Simulation summary

Formula	Symmetry	Functional	B [GPa]
strontium orthovanadate (Sr3V2O8)	R-3m	DFT-r2SCAN	88